DFT results

formula & space group & system & method & remark & result \\
\hline
AgBSe2 & C2/m & - & r2SCAN+rVV10 & - & 11 component of the elastic stiffness tensor in Voigt notation 38.3 GPa; 12 component of the elastic stiffness tensor in Voigt notation 19.2 GPa; 13 component of the elastic stiffness tensor in Voigt notation 8.7 GPa; 22 component of the elastic stiffness tensor in Voigt notation 33.9 GPa; 23 component of the elastic stiffness tensor in Voigt notation 13.8 GPa; 33 component of the elastic stiffness tensor in Voigt notation 27.9 GPa \\
Ti$_8$C$_2$N$_5$ & Immm & (001) surface plane & DFT (r2SCAN) & - & surface energy 1.75 J m⁻² \\
BaSrLa$_2$Se$_6$ & Cm & - & optB88-vdW & doubtful & effective mass of electrons 1.68 m0 \\
HfCu4Ag & F-43m & - & DFT (r2SCAN) & - & shear modulus of elasticity 73.3 GPa; elastic modulus (E) 191 GPa; Poisson ratio (ν) 0.30; volumetric mass density 10.9 g cm⁻³; K 159 GPa; A$_U$ 0.05 \\